First-principles data

compound; symmetry; case; method; result
SrW4C4; I4/m, tetragonal; (100) face; r2SCAN meta-GGA; surface energy σ 2.00 J/m2
Cs2CrH4F10; P2_1/c, monoclinic; -; r2SCAN+U; enthalpy of formation -2.39 eV atom⁻¹